Simulation summary

Task: estimate the PET-MAD-S 1.6 (machine-learned potential) result for TiNb2CN2 (I4/mmm).
Answer: unit cell volume (12 atoms) 128.2 Å³

Task: estimate the DFT-r2SCAN result for HfTiRu (#63).
Answer: unit cell volume (12 atoms) 202.1 Å³

Task: estimate the DFT-r2SCAN result for ScZr4Ru5 (#123).
Answer: unit cell volume 171.5 Å³, number of formula units Z 1 and volume per atom 17.15 Å³

Task: estimate the DFT-HSE06 result for NaKAuAs (Ama2).
Answer: unit cell volume (Z = 4) 430.9 Å³